Calculated properties

InAl$_{2}$Sb$_{3}$ (Cc), Al vacancy, under growth conditions most conducive to the defect, on the 4a site at (0.0, 0.25, 0.5) by r²SCAN+rVV10 with HSE06 band edges => E$_{f}$(q = +1, E$_{F}$ = E$_{VBM}$) 1.72 eV, E$_{f}$(q = 0, E$_{F}$ = E$_{VBM}$) 2.37 eV, E$_{f}$(q = -2, E$_{F}$ = E$_{VBM}$) 3.40 eV, E$_{f}$(q = -3, E$_{F}$ = E$_{VBM}$) 4.14 eV
LiPuVF$_{6}$ (P$\bar{3}$1c) by r²SCAN+U shifted to the HSE06 gap => calculated energy difference ΔE (absorption onset minus band gap) 0.01 eV, energy at which direct absorption first reaches 10 per micrometre 2.73 eV, 589 nm absorption coefficient due to k-conserving transitions 0.00 per μm, η$_{max}$ of an ideal 0.5 μm thick solar cell (direct transitions only) 5.6 %
KEu$_{2}$Cd$_{2}$Sb$_{3}$ (Pnma) by HSE06 => calculated bandgap E$_{g}$ for a single spin orientation 0.61 eV
Si$_{2}$N$_{2}$O (disilicon dinitride oxide) (Cmc2$_{1}$), O vacancy by r2SCAN => ε(2+/0) − E$_{v}$ 0.65 eV, ε(0/−) − E$_{v}$ 5.02 eV, ε(−/2−) − E$_{v}$ 5.60 eV
NiRhIrO$_{6}$ (P$\bar{3}$1c) by r²SCAN+U => DOS(E$_{F}$) (with SOC) 0.44 per eV per atom
La2Pd2Pt6Sb (Amm2) by r2SCAN => absorption cross section per unit volume of a small sphere in water from 400 to 700 nm 16 μm²/μm³, absorption cross section per unit volume of a small sphere in water from 700 to 1350 nm 4.3 μm²/μm³
Y$_{3}$In$_{3}$TiS$_{8}$ (R$\bar{3}$m), p-type transport by HSE06 with spin–orbit coupling => Seebeck coefficient α for a doping density of 1e+18/cm³ at 300 K 343 uV/K, Seebeck coefficient α for a doping density of 1e+19/cm³ at 300 K 161 uV/K, Seebeck coefficient α for a doping density of 1e+20/cm³ at 300 K 48 uV/K
MnCoGa (P3m1) by r2SCAN (remark: the magnetic order is undecided) => maximum atomic magnetic moment μ$_{max}$ 3.29 μB, magnetization 0.33 T, magnitude of the spin polarization at the Fermi level 63 %, E(lowest non-FM order) − E(FM) -17 meV per magnetic atom
LiY (Pm$\bar{3}$m) by r2SCAN => E$_{form}$ 0.15 eV/atom
Cs3RhCl7 (P4/mbm, No. 127) by r²SCAN+rVV10 => EFG tensor eigenvalue V$_{zz}$ for Rh -22.2 ×10²¹ V/m², EFG asymmetry parameter η at the Rh site 0.00
Fm-3m Ag(111) on P-3m1 Sm2O2Se(01-11) by r²SCAN+rVV10 (remark: this method failed a lab check: work of separation) => separation work 0.849 J/m²
CdInPS (R3m) by r²SCAN+rVV10 with HSE06 band edges => p-type Fermi-level pinning energy relative to the valence band maximum 0.44 eV, depth of the n-type pinning level below E$_{C}$ -0.36 eV
MgPt$_{7}$ (Fm$\bar{3}$m) by Eliashberg theory (on r²SCAN's linear response, with PBEsol's spin-orbit correction) => λ⟨ω²⟩ 80 meV², logarithmic moment ω$_{log}$ of the Eliashberg spectral function at the r2SCAN level, after any spin-orbit correction 11.5 meV
LiMnNpS$_{4}$ (C2/c) by HSE06 => calculated energy gap 0.87 eV
Pd$_{2}$TiAl (P4/mmm) by r2SCAN => reflectance (λ = 450 nm) 42 %, reflectance (λ = 550 nm) 45 %, reflectance (λ = 633 nm) 52 %, reflectance (λ = 650 nm) 53 %
Sc2Si (P-62m) by r2SCAN => absorption cross section per unit volume of a small sphere in water from 400 to 700 nm 15 μm²/μm³, absorption cross section per unit volume of a small sphere in water from 700 to 1350 nm 4.5 μm²/μm³